First-principles data

DFT-r2SCAN run on MgAg5Ga6 in C2/m finished: absorptive part of the interband relative permittivity at 3 eV = 10, absorptive part of the interband relative permittivity at 5 eV = 3.8
r2SCAN+rVV10 run on CrO3 in Ama2 finished: per-atom electron population of the occupied Cr(3d) states = 3.9, centre of gravity of the occupied Cr 3d states with respect to the top of the valence band = -3.74 eV, per-atom electron population of the occupied O(2p) states = 4.5, centre of gravity of the occupied O 2p states with respect to the top of the valence band = -2.36 eV
r2SCAN+rVV10 with HSE06 band edges run on copper indium sulfide (110) (I-42d)/zinc selenide (110) (F-43m) heterojunction finished: valence band offset of CuInS2 with respect to ZnSe = 0.36 eV
DFT-r2SCAN run on Gd2In in P63/mmc finished: Gd 5d contribution to N(E_F) in states per eV per Gd atom = 0.93, Gd 4f contribution to N(E_F) in states per eV per Gd atom = 0.030, In 5s contribution to N(E_F) in states per eV per In atom = 0.017, In 5p contribution to N(E_F) in states per eV per In atom = 0.51